Calculated properties

Formula & Symmetry & Theory & Energy above hull [meV/atom] & Cohesive energy [eV/atom] & States at Fermi level [per eV per atom] & Unenhanced Sommerfeld coefficient [mJ/(mol K²)] & Density [g/cm³] & Formation energy with spin-orbit coupling [eV/atom] \\
\hline
ordered Hf$_{0.5}$Zr$_{1.5}$CSe & P3m1 & DFT-r2SCAN & 0.0 & 6.84 & 0.17 & 1.60 & 8.06 & -1.369 \\